When Zr5Sb3 in P63/mcm is calculated with r²SCAN, the bulk modulus is 111 GPa. When Y2MgZn in P4/mmm is calculated with r²SCAN, the bulk modulus is 50.6 GPa.